Computed values

## tetragonal LaCuOSe(100) with an α2-Ti<sub>3</sub>Al(10-10) overlayer
r2SCAN+rVV10 results
shortest interatomic distance across the interface: 1.94 angstrom
interfacial dipole: 0.75 eV